1. Ga2S3 (C2): r2SCAN+rVV10 frequency of the lowest-lying optical mode 83 cm⁻¹, maximum phonon frequency ω_max at Γ (with NAC) 442 cm⁻¹, total width of the hyperbolic bands 166 cm⁻¹
2. KAs4O6(N3) (P6/mmm, hexagonal): r2SCAN+rVV10 frequency of the lowest-lying optical mode 20 cm⁻¹, maximum phonon frequency ω_max at Γ (with NAC) 2150 cm⁻¹, total width of the hyperbolic bands 189 cm⁻¹, lowest polar transverse optical phonon frequency ωTO 91 cm⁻¹